DFT results

C19H13BrO (P-1) by r2SCAN+SOC → valence-band spin splitting 0.00 meV, valence-band linear Rashba/Dresselhaus spin-splitting coefficient 0.00 eV Å, conduction band spin-splitting energy 0.00 meV, conduction-band spin-splitting coefficient α 0.00 eV Å
Rb2PdBr2Cl2 (Pmm2) by r2SCAN+SOC → valence-band spin splitting 13 meV, valence-band linear Rashba/Dresselhaus spin-splitting coefficient 0.09 eV Å, conduction band spin-splitting energy 0.00 meV
MgCoBO4 (Pnma) by r2SCAN+SOC → valence-band spin splitting 0.00 meV, valence-band linear Rashba/Dresselhaus spin-splitting coefficient 0.00 eV Å, conduction band spin-splitting energy 0.00 meV, conduction-band spin-splitting coefficient α 0.00 eV Å
SrCa2Si3O9 (P-1) by r2SCAN+SOC → valence-band spin splitting 0.00 meV, valence-band linear Rashba/Dresselhaus spin-splitting coefficient 0.00 eV Å, conduction band spin-splitting energy 0.00 meV, conduction-band spin-splitting coefficient α 0.00 eV Å
Bi2InO4Cl (P4/mmm) by r2SCAN+SOC → valence-band spin splitting 0.00 meV, valence-band linear Rashba/Dresselhaus spin-splitting coefficient 0.00 eV Å, conduction band spin-splitting energy 0.00 meV, conduction-band spin-splitting coefficient α 0.00 eV Å
CaZr(SO4)3 (R3c) by r2SCAN+SOC → valence-band spin splitting 0.00 meV, conduction band spin-splitting energy 0.00 meV
C5H4N2O5Sr (P2_1/c) by r2SCAN+SOC → valence-band spin splitting 0.00 meV, valence-band linear Rashba/Dresselhaus spin-splitting coefficient 0.00 eV Å, conduction band spin-splitting energy 0.00 meV, conduction-band spin-splitting coefficient α 0.00 eV Å
Rb2PtBr4 (I4/mmm) by r2SCAN+SOC → valence-band spin splitting 0.00 meV, valence-band linear Rashba/Dresselhaus spin-splitting coefficient 0.00 eV Å, conduction band spin-splitting energy 0.00 meV, conduction-band spin-splitting coefficient α 0.00 eV Å
C8H7ClO (P2_12_12_1) by r2SCAN+SOC → valence-band spin splitting 0.00 meV, conduction band spin-splitting energy 0.00 meV
C10H12ClNO3S (P-1) by r2SCAN+SOC → valence-band spin splitting 0.00 meV, valence-band linear Rashba/Dresselhaus spin-splitting coefficient 0.00 eV Å, conduction band spin-splitting energy 0.00 meV, conduction-band spin-splitting coefficient α 0.00 eV Å
Li3PtSc3O8 (R-3m) by r2SCAN+SOC → valence-band spin splitting 0.00 meV, valence-band linear Rashba/Dresselhaus spin-splitting coefficient 0.00 eV Å, conduction band spin-splitting energy 0.00 meV, conduction-band spin-splitting coefficient α 0.00 eV Å
Cd(SH)Br (P63mc) by r2SCAN+SOC → valence-band spin splitting 13 meV, conduction band spin-splitting energy 0.00 meV, conduction-band spin-splitting coefficient α 0.12 eV Å
Cs2Ga2As2O (C2/m) by r2SCAN+SOC → valence-band spin splitting 0.00 meV, valence-band linear Rashba/Dresselhaus spin-splitting coefficient 0.00 eV Å, conduction band spin-splitting energy 0.00 meV, conduction-band spin-splitting coefficient α 0.00 eV Å
C32H36AsClNO4Rh (P1) by r2SCAN+SOC → valence-band spin splitting 0.00 meV, conduction band spin-splitting energy 11 meV, conduction-band spin-splitting coefficient α 0.07 eV Å
Rb2ScSi4O10F (P2_1/m) by r2SCAN+SOC → valence-band spin splitting 0.00 meV, valence-band linear Rashba/Dresselhaus spin-splitting coefficient 0.00 eV Å, conduction band spin-splitting energy 0.00 meV, conduction-band spin-splitting coefficient α 0.00 eV Å
KHgI (P4/nmm) by r2SCAN+SOC → valence-band spin splitting 0.00 meV, valence-band linear Rashba/Dresselhaus spin-splitting coefficient 0.00 eV Å, conduction band spin-splitting energy 0.00 meV, conduction-band spin-splitting coefficient α 0.00 eV Å
InGaAl2Cl8 (P-3m1) by r2SCAN+SOC → valence-band spin splitting 0.00 meV, valence-band linear Rashba/Dresselhaus spin-splitting coefficient 0.00 eV Å, conduction band spin-splitting energy 0.00 meV, conduction-band spin-splitting coefficient α 0.00 eV Å
rubidium indium molybdate (Pnma) by r2SCAN+SOC → valence-band spin splitting 0.00 meV, valence-band linear Rashba/Dresselhaus spin-splitting coefficient 0.00 eV Å, conduction band spin-splitting energy 0.00 meV, conduction-band spin-splitting coefficient α 0.00 eV Å
C12H12AlCl2N (P2_1) by r2SCAN+SOC → valence-band spin splitting 0.00 meV, conduction band spin-splitting energy 0.00 meV
Pb6SeS5 (C2/m) by r2SCAN+SOC → valence-band spin splitting 0.00 meV, valence-band linear Rashba/Dresselhaus spin-splitting coefficient 0.00 eV Å, conduction band spin-splitting energy 0.00 meV, conduction-band spin-splitting coefficient α 0.00 eV Å
C6H4ClCu2N5 (Cc) by r2SCAN+SOC → valence-band spin splitting 20 meV, conduction band spin-splitting energy 0.00 meV
Rb2AgInAs2 (Ibam) by r2SCAN+SOC → valence-band spin splitting 0.00 meV, valence-band linear Rashba/Dresselhaus spin-splitting coefficient 0.00 eV Å, conduction band spin-splitting energy 0.00 meV, conduction-band spin-splitting coefficient α 0.00 eV Å
Ba8As5H (I-4) by r2SCAN+SOC → valence-band spin splitting 72 meV, valence-band linear Rashba/Dresselhaus spin-splitting coefficient 0.38 eV Å, conduction band spin-splitting energy 0.00 meV
CaNbF7 (P2_1/m) by r2SCAN+SOC → valence-band spin splitting 0.00 meV, valence-band linear Rashba/Dresselhaus spin-splitting coefficient 0.00 eV Å, conduction band spin-splitting energy 0.00 meV, conduction-band spin-splitting coefficient α 0.00 eV Å
Zr2OsPtSb2 (I-42d) by r2SCAN+SOC → valence-band spin splitting 0.00 meV, conduction band spin-splitting energy 0.00 meV
SrCaLaSbO6 (P-1) by r2SCAN+SOC → valence-band spin splitting 0.00 meV, valence-band linear Rashba/Dresselhaus spin-splitting coefficient 0.00 eV Å, conduction band spin-splitting energy 0.00 meV, conduction-band spin-splitting coefficient α 0.00 eV Å
CaSbS2Br (C2/m) by r2SCAN+SOC → valence-band spin splitting 0.00 meV, valence-band linear Rashba/Dresselhaus spin-splitting coefficient 0.00 eV Å, conduction band spin-splitting energy 0.00 meV, conduction-band spin-splitting coefficient α 0.00 eV Å
Ba2SrSnS4 (Imma) by r2SCAN+SOC → valence-band spin splitting 0.00 meV, valence-band linear Rashba/Dresselhaus spin-splitting coefficient 0.00 eV Å, conduction band spin-splitting energy 0.00 meV, conduction-band spin-splitting coefficient α 0.00 eV Å
Pt5In2S6 (P2_1/c) by r2SCAN+SOC → valence-band spin splitting 0.00 meV, valence-band linear Rashba/Dresselhaus spin-splitting coefficient 0.00 eV Å, conduction band spin-splitting energy 0.00 meV, conduction-band spin-splitting coefficient α 0.00 eV Å
Li7(NH)3(NH2) (Pna21) by r2SCAN+SOC → valence-band spin splitting 0.00 meV, conduction band spin-splitting energy 0.00 meV
Rb2ZnO2 (Ibam) by r2SCAN+SOC → valence-band spin splitting 0.00 meV, valence-band linear Rashba/Dresselhaus spin-splitting coefficient 0.00 eV Å, conduction band spin-splitting energy 0.00 meV, conduction-band spin-splitting coefficient α 0.00 eV Å
CsBa2Ta3O10 (P4/mmm) by r2SCAN+SOC → valence-band spin splitting 0.00 meV, valence-band linear Rashba/Dresselhaus spin-splitting coefficient 0.00 eV Å, conduction band spin-splitting energy 0.00 meV, conduction-band spin-splitting coefficient α 0.00 eV Å